First-principles data

DFT (r2SCAN) gives HfAgGa in P-6m2 a ΔE_hull of 139 meV/atom, an E_coh per atom of 4.29 eV atom⁻¹, a D(E_F) of 0.47 per eV per atom, a Sommerfeld constant without mass enhancement of 3.36 mJ/(mol K²), a ρ of 11.06 g cm⁻³ and a ΔH_f (incl. SOC) of -0.264 eV atom⁻¹. DFT (r2SCAN) gives SrLa2Ni2 in P4/mbm a ΔE_hull of 158 meV/atom, an E_coh per atom of 3.85 eV atom⁻¹, a D(E_F) of 0.95 per eV per atom, a Sommerfeld constant without mass enhancement of 11.15 mJ/(mol K²) and a ρ of 6.04 g cm⁻³. DFT (r2SCAN) predicts that CaCo4B4 in P42/n has a ΔE_hull of 0.0 meV/atom, an E_coh per atom of 5.43 eV atom⁻¹, a D(E_F) of 0.31 per eV per atom, a Sommerfeld constant without mass enhancement of 6.48 mJ/(mol K²) and a ρ of 5.88 g cm⁻³. DFT (r2SCAN) gives Sc2SiSe in Cmcm a ΔE_hull of 4 meV/atom, an E_coh per atom of 5.18 eV atom⁻¹, a D(E_F) of 0.45 per eV per atom, a Sommerfeld constant without mass enhancement of 4.20 mJ/(mol K²) and a ρ of 4.26 g cm⁻³. DFT (r2SCAN) predicts that Y2CuAu3Si4 in P-4m2 has a ΔE_hull of 58 meV/atom, an E_coh per atom of 4.66 eV atom⁻¹, a D(E_F) of 0.25 per eV per atom, a Sommerfeld constant without mass enhancement of 5.8 mJ/(mol K²), a ρ of 8.77 g cm⁻³ and a ΔH_f (incl. SOC) of -0.587 eV atom⁻¹. DFT (r2SCAN) gives MgRh2Te in P4/mmm a ΔE_hull of 168 meV/atom, an E_coh per atom of 4.08 eV atom⁻¹, a D(E_F) of 0.66 per eV per atom, a Sommerfeld constant without mass enhancement of 6.20 mJ/(mol K²), a ρ of 9.20 g cm⁻³ and a ΔH_f (incl. SOC) of -0.350 eV atom⁻¹. DFT (r2SCAN) predicts that CaZn4Si3 in P4/mmm has a ΔE_hull of 71 meV/atom, an E_coh per atom of 2.92 eV atom⁻¹, a D(E_F) of 0.16 per eV per atom, a Sommerfeld constant without mass enhancement of 3.12 mJ/(mol K²) and a ρ of 4.60 g cm⁻³. DFT (r2SCAN) predicts that HfTiSnC in P-3m1 has a ΔE_hull of 20 meV/atom, an E_coh per atom of 6.28 eV atom⁻¹, a D(E_F) of 0.47 per eV per atom, a Sommerfeld constant without mass enhancement of 4.44 mJ/(mol K²), a ρ of 9.19 g cm⁻³ and a ΔH_f (incl. SOC) of -0.798 eV atom⁻¹. DFT (r2SCAN) gives Rh3BSb in P-1 a ΔE_hull of 4 meV/atom, an E_coh per atom of 5.42 eV atom⁻¹, a D(E_F) of 0.32 per eV per atom, a Sommerfeld constant without mass enhancement of 3.75 mJ/(mol K²), a ρ of 10.46 g cm⁻³ and a ΔH_f (incl. SOC) of -0.402 eV atom⁻¹. DFT (r2SCAN) predicts that TiTa2AlC2 in P6_3/mmc has a ΔE_hull of 0.0 meV/atom, an E_coh per atom of 7.34 eV atom⁻¹, a D(E_F) of 0.23 per eV per atom, a Sommerfeld constant without mass enhancement of 3.24 mJ/(mol K²), a ρ of 9.88 g cm⁻³ and a ΔH_f (incl. SOC) of -0.771 eV atom⁻¹. r²SCAN+U gives K3Fe5F15 in Pbam a ΔE_hull of 5 meV/atom, a D(E_F) of 0.35 per eV per atom, a Sommerfeld constant without mass enhancement of 19.1 mJ/(mol K²) and a ρ of 3.51 g cm⁻³. DFT (r2SCAN) gives Ti2NbAu in P4/mmm a ΔE_hull of 54 meV/atom, an E_coh per atom of 5.08 eV atom⁻¹, a D(E_F) of 1.00 per eV per atom, a Sommerfeld constant without mass enhancement of 9.44 mJ/(mol K²), a ρ of 9.42 g cm⁻³ and a ΔH_f (incl. SOC) of -0.299 eV atom⁻¹.